Calculated properties

| formula | space group | theory | g(EF) [per eV per atom] |
|---|---|---|---|
| IrScSi | No. 62 | DFT-r2SCAN | 0.26 |
| Ag3Al4Ca2Ga | No. 115 | DFT-r2SCAN | 0.42 |
| FeCo4Ni4 | I4/mmm | DFT-r2SCAN | 0.96 |
| Ge2La2Se | No. 166 | r2SCAN+rVV10 | 0.39 |
| Pt7Si2Ti | No. 139 | DFT-r2SCAN | 0.25 |
| AuNaSn | No. 62 | DFT-r2SCAN | 0.23 |
| Cs3CuF7 | No. 127 | DFT-r2SCAN | 0.53 |
| Au2CaLa | No. 11 | DFT-r2SCAN | 0.71 |
| Cm2AsSe | No. 166 | r2SCAN+rVV10 | 0.41 |
| AuC2GaZr4 | No. 187 | DFT-r2SCAN | 0.63 |
| AlAu4Cu2Sb | No. 166 | DFT-r2SCAN | 0.32 |
| V7Ge | I4/mmm | DFT-r2SCAN | 0.89 |
| Ag7Al2Au2 | No. 12 | DFT-r2SCAN | 0.26 |
| Cl6LiNiRb2 | No. 164 | r2SCAN+U+rVV10 | 0.24 |
| Au2Ba5ORh | No. 36 | DFT-r2SCAN | 0.55 |
| AgMnTe2 | No. 72 | r2SCAN+rVV10 | 0.30 |
| MoNb3W2 | No. 74 | DFT-r2SCAN | 0.56 |
| Au10BaSb | No. 47 | DFT-r2SCAN | 0.34 |
| orthorhombic Bi2Pt | - | r2SCAN+rVV10 | 0.23 |
| Pt4B | P4/nmm | DFT-r2SCAN | 0.54 |
| CaP2Pd4Sn | No. 123 | DFT-r2SCAN | 0.38 |
| CaInMg | No. 129 | DFT-r2SCAN | 0.51 |
| Au2Ba6CuRh | No. 146 | DFT-r2SCAN | 0.52 |
| BaBi3In | No. 31 | r2SCAN+rVV10 | 0.47 |
| Be22Mo | No. 227 | DFT-r2SCAN | 0.15 |
| Mn2Mo | No. 194 | DFT-r2SCAN | 0.75 |
| ScHfN2 | P63/mmc | DFT-r2SCAN | 0.26 |
| Sr2ZnIn3 | Pmm2 | DFT-r2SCAN | 0.38 |
| Au5Cu5In2 | No. 12 | DFT-r2SCAN | 0.28 |
| NbZr2 | No. 129 | DFT-r2SCAN | 1.40 |
| MnSn2Ti8 | No. 71 | DFT-r2SCAN | 0.59 |
| CGe3Pr5 | No. 193 | DFT-r2SCAN | 0.97 |